Formula; Functional; Remark; Result
tetragonal Hf₅Te₄(110) on top of α-SrTa₂O₆(100); r²SCAN+rVV10 with HSE06 band edges; this method failed a lab check: a barrier's change between two metals on one substrate; "n-type SBH 0.05 eV; p-type SBH 4.75 eV"
PdCu3 on AlN(0001); r²SCAN with HSE06 band edges; this method failed its lab check; "n-type SBH 2.64 eV; p-type SBH 2.97 eV"
C49 ZrSi₂(001) on top of trigonal ZrS₂(0001); r²SCAN+rVV10 with HSE06 band edges; this method failed a lab check: a barrier's change between two metals on one substrate; "n-type SBH 0.22 eV; p-type SBH 1.46 eV"
Y(0001)/B-type pentoxide-structured Ta₂O₅(111) stack; r²SCAN+rVV10 with HSE06 band edges; -; n-type SBH 0.39 eV
face-centered cubic Al(100) on top of monoclinic La₂Si₂O₇(100); r²SCAN+rVV10 with HSE06 band edges; this method failed a lab check: a barrier's change between two metals on one substrate; "n-type SBH 4.32 eV; p-type SBH 2.63 eV"
cubic NiAl(110) on top of cuprite Cu₂O(110); r²SCAN+rVV10 with HSE06 band edges; this method failed a lab check: a barrier's change between two metals on one substrate; "n-type SBH 0.82 eV; p-type SBH 1.13 eV"
P-3m1 Ta2C(0001) on Pna21 CdP2(100); r²SCAN+rVV10 with HSE06 band edges; this method failed a lab check: a barrier's change between two metals on one substrate; "n-type SBH 0.993 eV; p-type SBH 1.12 eV"
4H-SiC with an a-Nb₀.₈Sn₀.₂O₁.₇₅N₀.₄₄ overlayer; r²SCAN with hybrid band edges; "a learned potential made the glass; this method failed a lab check: barrier for electrons"; conduction-edge offset (Nb₀.₈Sn₀.₂O₁.₇₅N₀.₄₄ relative to 4H-SiC) -0.712 eV